DFT results

Task: estimate the DFT (r2SCAN) result for RuPtIn2 (space group P4/mmm).
Answer: E_above_hull 154 meV per atom, energy of cohesion 4.50 eV/atom, total density of states (TDOS) at EF 0.25 per eV per atom, γ_band 2.36 mJ/(mol K²), calculated density 12.88 g/cm3 and formation energy with SOC -0.283 eV/atom

Q: What does DFT (r2SCAN) give for Ca3Zn2Si3 (space group Cmcm)?
A: The E_above_hull is 69 meV per atom, the energy of cohesion is 3.38 eV/atom, the total density of states (TDOS) at EF is 0.32 per eV per atom, the γ_band is 6.08 mJ/(mol K²) and the calculated density is 3.19 g/cm3.

Q: What does r2SCAN+rVV10 give for La4P3 (space group I-43d)?
A: The E_above_hull is 16 meV per atom, the energy of cohesion is 5.49 eV/atom, the total density of states (TDOS) at EF is 1.02 per eV per atom, the γ_band is 16.80 mJ/(mol K²) and the calculated density is 5.94 g/cm3.

Q: What does DFT (r2SCAN) give for YCuIn4 (space group Cmcm)?
A: The E_above_hull is 60 meV per atom, the energy of cohesion is 3.25 eV/atom, the total density of states (TDOS) at EF is 0.36 per eV per atom, the γ_band is 5.10 mJ/(mol K²) and the calculated density is 7.52 g/cm3.

Task: estimate the DFT (r2SCAN) result for Ba2CoNi4Ge4 (space group C2/m).
Answer: E_above_hull 43 meV per atom, energy of cohesion 4.34 eV/atom, total density of states (TDOS) at EF 0.58 per eV per atom, γ_band 15.1 mJ/(mol K²) and calculated density 6.71 g/cm3

Q: What does r2SCAN+rVV10 give for La4RhIrSe2 (space group P2/m)?
A: The E_above_hull is 55 meV per atom, the energy of cohesion is 5.94 eV/atom, the total density of states (TDOS) at EF is 0.63 per eV per atom, the γ_band is 11.84 mJ/(mol K²), the calculated density is 7.64 g/cm3 and the formation energy with SOC is -1.458 eV/atom.

Q: What does r2SCAN+U give for V3O5F (space group P2_1)?
A: The E_above_hull is 11 meV per atom, the total density of states (TDOS) at EF is 0.03 per eV per atom, the γ_band is 0.63 mJ/(mol K²) and the calculated density is 4.54 g/cm3.

Q: What does DFT (r2SCAN) give for Sc2AuSe (space group R-3m)?
A: The E_above_hull is 82 meV per atom, the energy of cohesion is 4.77 eV/atom, the total density of states (TDOS) at EF is 0.48 per eV per atom, the γ_band is 4.48 mJ/(mol K²), the calculated density is 7.22 g/cm3 and the formation energy with SOC is -1.289 eV/atom.

Q: What does r2SCAN+U give for K2V3MoF12 (space group R-3m)?
A: The E_above_hull is 30 meV per atom, the total density of states (TDOS) at EF is 0.08 per eV per atom, the γ_band is 3.4 mJ/(mol K²) and the calculated density is 3.03 g/cm3.

Task: estimate the DFT (r2SCAN) result for CeNi2Sb2 (space group P4/nmm).
Answer: E_above_hull 0.0 meV per atom, energy of cohesion 4.37 eV/atom, total density of states (TDOS) at EF 0.49 per eV per atom, γ_band 5.80 mJ/(mol K²), calculated density 8.37 g/cm3 and formation energy with SOC -0.691 eV/atom

Q: What does DFT (r2SCAN) give for CaZn5 (space group Cmcm)?
A: The E_above_hull is 18 meV per atom, the energy of cohesion is 1.82 eV/atom, the total density of states (TDOS) at EF is 0.35 per eV per atom, the γ_band is 4.92 mJ/(mol K²) and the calculated density is 5.73 g/cm3.

Q: What does DFT (r2SCAN) give for Nb6MnFe (space group I4/mmm)?
A: The E_above_hull is 73 meV per atom, the energy of cohesion is 5.76 eV/atom, the total density of states (TDOS) at EF is 0.90 per eV per atom, the γ_band is 17.04 mJ/(mol K²) and the calculated density is 8.33 g/cm3.